First-principles data

MACE-MPA-0 (machine-learned potential) gives Pt2Ga3 [P-3m1] a unit cell volume (Z = 1) of 83.65 Å³ and a volume per atom of 16.73 Å³.

r2SCAN meta-GGA gives Zr2TiO6 [P42/mnm] a unit cell volume (Z = 2) of 216.2 Å³.